Pt₄Rh₄Mo (I4/mmm), (1 0 0) face, film thickness 4.1 Å
functional: HSE06
work function Φ: 5.35 eV

Cu3Au-type InPt₃, iridium-on-platinum substitution, 1 of 24 replaced
functional: PBEsol
mean density of states in a window of roughly ±0.4 eV centred on E_F: 0.706 states/eV per atom